DFT results

distrontium diborate (Sr2B2O5) (space group P2_1/c, no. 14), (211) face, outermost layer 2 O, subsurface 2 O and Sr2B2O2, from the bulk band edges by DFT-r2SCAN -> surface ionisation energy 5.73 eV
CdI2-type vanadium(II) iodide, (0001) face, outermost layer I, subsurface V, from the bulk band edges by r2SCAN+U+rVV10 -> surface ionisation energy 5.78 eV
RbLi6(BO3)2F (space group Pnma), (010) surface, ending in RbF over Li, from the bulk band edges by DFT-HSE06 -> surface ionisation energy 5.74 eV
Sr2SnS4 (space group Ama2), (100) surface, ending in half a plane of Sr over S, from the bulk band edges by DFT-HSE06 -> surface ionisation energy 5.62 eV
KErTe2 (space group R-3m, no. 166), (11-20) face, 4.4 Å thick layer by DFT-HSE06 -> surface ionisation energy 5.54 eV
Ge3SSeTe (space group Cm, no. 8), (010) face, 9.9 Å thick layer by DFT-PBEsol -> surface ionisation energy 4.77 eV
LaZnAsO (space group R-3m, no. 166), (10-14) face, outermost layer ZnO, subsurface LaAs, from the bulk band edges by DFT-r2SCAN -> surface ionisation energy 3.89 eV
Nb2RuPtSn2 (space group I-42d), (101) surface, ending in half a plane of Pt over NbSn and Pt, from the bulk band edges by DFT-HSE06 -> surface ionisation energy 4.87 eV